Compound & Symmetry & System & Method & Remark & Result \\
\hline
TiCl2 & Fmm2 & isolated sheet, 3-layer stack & r²SCAN+D3(BJ) & - & calculated energy gap 0.94 eV \\
ordered YAgTe1.5Se0.5 & Cm & hole-type charge carriers & r²SCAN + spin-orbit coupling & The undoped crystal's own electrons and holes change the coefficient by 10 μV/K or more up to 10¹⁸ per cm³ at 900 K, and the second set's often at heavier doping and lower temperature too. Those values hang on the gap, and on giving electrons and holes the same relaxation time. r2SCAN usually makes a gap too narrow. HSE06 gives these bands a gap of 1.23 eV & maximum power factor divided by relaxation time at 300 K 5.0 ×10¹⁰ W/(m K² s); maximum power factor divided by relaxation time at 600 K 18 ×10¹⁰ W/(m K² s); maximum power factor divided by relaxation time at 900 K 34 ×10¹⁰ W/(m K² s) \\
In0.4375Ga0.5625As0.625P0.375/AlAs heterostructure on GaAs(001) & - & - & HSE06 + spin-orbit coupling & - & conduction band offset ΔEc (positive if lower in In0.4375Ga0.5625As0.625P0.375) 0.272 eV; valence band offset ΔEv (positive if lower in AlAs) 0.499 eV; calculated bandgap of In0.4375Ga0.5625As0.625P0.375 1.20 eV; calculated bandgap of AlAs 1.97 eV \\
ZnFeSi2O6 & C2/c & - & r²SCAN+U & - & formation enthalpy -2.52 eV/atom \\
Rb2MnInI6 & P-1 & - & r²SCAN+U+rVV10 & - & D(EF) with spin-orbit interaction 0.18 per eV per atom \\
ZrAu4 & I4/m & (001)-plane biaxial strain: -1% & GGA-PBEsol & - & DOS near EF (about ±0.2 eV) 0.393 states/eV per atom; E_strain 1.074 meV per atom; average in-plane stress (tensile positive) -0.903 GPa \\
La15Rh5Cd2 & R3m & - & r2SCAN meta-GGA & - & number of electrons in occupied 4d states per Cd atom 9.9; mean energy of the filled cadmium 4d states measured from the Fermi level -8.73 eV \\
HfCo4In & F-43m & - & r2SCAN meta-GGA & - & N(EF) 1.40 per eV per atom \\
La2B4O9 & P-1 & - & HSE06 hybrid DFT & - & calculated energy gap 6.90 eV \\
MoSi2-type TaNi2(110)/cubic ScF3(110) interface & - & - & r²SCAN+rVV10 & - & shortest distance across the interface 1.97 Å; interface dipole barrier -1.95 eV \\
cubic BaVO3 & - & - & DFT-LDA & doubtful & net magnetic moment μ 0.00 μ_B/atom \\
NaSb5Te8 & P2/m & - & HSE06 hybrid DFT & - & calculated energy gap 0.54 eV \\
Na2HgCl4 & Cmmm & - & r²SCAN+D3(BJ) & - & wavenumber of the lowest-lying optical phonon at the Brillouin zone centre (negative if imaginary) 44.19 cm⁻¹; ε∞ (isotropic average) 2.956; n∞ (orientational average) 1.719 \\
Ti3Si0.5Ge0.5C2 & P63/mmc & random alloy & r2SCAN meta-GGA & - & average nearest-neighbor distance d(Ti–Si) 2.71 Å; average nearest-neighbor distance d(Ti–Ge) 2.73 Å; average Si–Si nearest-neighbor distance 3.05 Å; average nearest-neighbor distance d(Si–Ge) 3.09 Å; average Ge–Ge nearest-neighbor distance 3.10 Å \\
C3H3LiMnO6 & P213 & - & r²SCAN+U+rVV10 and HSE06 & signs depend on the cell's orientation & piezoelectric charge constant (d14) 13.2 pC/N \\
SnSi2 & I-4m2 & under 6 GPa & HSE06 hybrid DFT & - & calculated minimum direct energy gap 0.748 eV \\